Simulation summary

Formula	Space group	Method	Result
LaRhAsO	P4/nmm	r²SCAN	shear modulus of elasticity 43.9 GPa; elastic modulus 114 GPa; Poisson's ratio σ 0.30; mass density 7.56 g/cm3; K 95.3 GPa; universal anisotropic index 0.33
LTT NiO4Pr2	-	r²SCAN+U	shear modulus of elasticity 50.2 GPa; elastic modulus 135 GPa; Poisson's ratio σ 0.34; mass density 7.17 g/cm3; K 139 GPa; universal anisotropic index 5.3
BaSe3Ta	P63/mmc, #194	r²SCAN+rVV10	shear modulus of elasticity 12.4 GPa; elastic modulus 34.4 GPa; Poisson's ratio σ 0.39; mass density 7.06 g/cm3; K 52.0 GPa; universal anisotropic index 22
NbGaGe	Fdd2	r²SCAN	shear modulus of elasticity 102 GPa; elastic modulus 248 GPa
B2S5Sr2	P1, #1	r²SCAN+rVV10	shear modulus of elasticity 12.6 GPa; elastic modulus 32.7 GPa; Poisson's ratio σ 0.30; mass density 2.66 g/cm3; K 21.3 GPa; universal anisotropic index 3.0
HKO7Se2V	P21/m, #11	r²SCAN+U	shear modulus of elasticity 22.5 GPa; elastic modulus 56.2 GPa; Poisson's ratio σ 0.25; mass density 3.60 g/cm3; K 27.8 GPa; universal anisotropic index 3.6
CaLaZn2	Fm-3m, #225	r²SCAN	shear modulus of elasticity 26.9 GPa; elastic modulus 67.3 GPa; Poisson's ratio σ 0.25; mass density 5.06 g/cm3; K 44.8 GPa; universal anisotropic index 0.25
thallous selenide	P-3m1, #164	r²SCAN+rVV10	shear modulus of elasticity 11 GPa; elastic modulus 28 GPa
CaHf2N3	P63/mmc, #194	r²SCAN	shear modulus of elasticity 147 GPa; elastic modulus 356 GPa; Poisson's ratio σ 0.21; mass density 9.74 g/cm3; K 205 GPa; universal anisotropic index 0.09
HfLaNbO6	P-31c, #163	r²SCAN	shear modulus of elasticity 56.6 GPa; elastic modulus 150 GPa; Poisson's ratio σ 0.32; mass density 6.53 g/cm3; K 132 GPa; universal anisotropic index 0.89
aluminium arsenate	P21/c, #14	r²SCAN	shear modulus of elasticity 66 GPa; elastic modulus 166 GPa
GaO3Si	P-31m, #162	r²SCAN	shear modulus of elasticity 80 GPa; elastic modulus 205 GPa
La4Mg5Co2	P2/m	r²SCAN	shear modulus of elasticity 12.0 GPa; elastic modulus 32.5 GPa; Poisson's ratio σ 0.35; mass density 4.45 g/cm3; K 36.5 GPa; universal anisotropic index 0.48
MgScZn2	Fm-3m, #225	r²SCAN	shear modulus of elasticity 49.5 GPa; elastic modulus 121 GPa; Poisson's ratio σ 0.22; mass density 4.76 g/cm3; K 73.4 GPa; universal anisotropic index 1.2
NbW8	I4/mmm, #139	r²SCAN	shear modulus of elasticity 147 GPa; elastic modulus 379 GPa
NScTi2	Cmmm, #65	r²SCAN	shear modulus of elasticity 74 GPa; elastic modulus 187 GPa
Hg3Yb	P63/mmc, #194	r²SCAN	shear modulus of elasticity 12.9 GPa; elastic modulus 35.7 GPa; Poisson's ratio σ 0.38; mass density 13.4 g/cm3; K 50.5 GPa; universal anisotropic index 0.74
As7Mg2NaSi4	P21, #4	LDA	shear modulus of elasticity 23 GPa; elastic modulus 62 GPa
AsIn4Sb3	P-43m, #215	r²SCAN+rVV10	shear modulus of elasticity 23.4 GPa; elastic modulus 60.4 GPa; Poisson's ratio σ 0.29; mass density 5.66 g/cm3; K 48.7 GPa; universal anisotropic index 0.58
MnNi2	I41/amd, #141	r²SCAN	shear modulus of elasticity 85 GPa; elastic modulus 220 GPa
Cs4SeCl2	Cmmm	r²SCAN	shear modulus of elasticity 4 GPa; elastic modulus 9 GPa
AgSb2Te3	Immm, #71	r²SCAN+rVV10	shear modulus of elasticity 19.1 GPa; elastic modulus 51.4 GPa; Poisson's ratio σ 0.34; mass density 7.05 g/cm3; K 55.0 GPa; universal anisotropic index 2.7
FePd6Tm	P4/mmm, #123	r²SCAN	shear modulus of elasticity 63 GPa; elastic modulus 167 GPa
In2Sc3Zn4	C2/m, #12	r²SCAN	shear modulus of elasticity 50.4 GPa; elastic modulus 125 GPa; Poisson's ratio σ 0.24; mass density 6.02 g/cm3; K 78.0 GPa; universal anisotropic index 0.17